Calculated properties

Formula & Symmetry & Theory & Barium 5d density of states at the Fermi energy per eV per barium atom & Platinum 5d density of states at the Fermi energy per eV per platinum atom & Copper 3d density of states at the Fermi energy per eV per copper atom \\
\hline
Ba₂Pt₂Cu & Immm & DFT (r2SCAN) & 0.31 & 0.15 & 0.075 \\